Calculated properties

| Crystal | Space group | Method | Result |
|---|---|---|---|
| tin | Pm-3m, No. 221 | PET-OMAD-S (machine-learned potential) | volume of the unit cell (1 atom) 27.82 Å³ |
| WMoO6 | P-1, No. 2 | r²SCAN | volume of the unit cell 427.5 Å³; number of formula units Z 4 |
| Ac2MnPdO6 | Fm-3m, No. 225 | r2SCAN+U | volume of the unit cell (Z = 4) 517.2 Å³; volume per atom 12.93 Å³ |
| hcp lithium metal | P6_3/mmc, No. 194 | GGA-PBEsol | volume of the unit cell 40.80 Å³; number of atoms in the cell 2; volume per atom 20.40 Å³ |
| CaGeN | P4/nmm, No. 129 | vdW-DF3-opt1 | volume of the unit cell 93.77 Å³; number of atoms in the cell 6; volume per atom 15.63 Å³ |
| Hf2TaNbS4Se4 | C2/m, No. 12 | rVV10 | volume of the unit cell 544.8 Å³; number of atoms in the cell 24 |
| Lu27In7ZrN35 | R3, No. 146 | r²SCAN | volume of the unit cell (hexagonal axes) 2759 Å³; number of atoms in the cell 210 |
| BiSF | P4/nmm, No. 129 | PET-OMAD-S+D3(BJ) (machine-learned potential) | volume of the unit cell 102.4 Å³; number of formula units Z 2 |